Simulation summary

When La5Si5I3 (space group C2/m, no. 12) is calculated with r2SCAN+rVV10, the computed band gap is 0.00 eV.
When Hg2(AsO4)F (space group C2/c, no. 15) is calculated with DFT-r2SCAN, the computed band gap is 1.13 eV.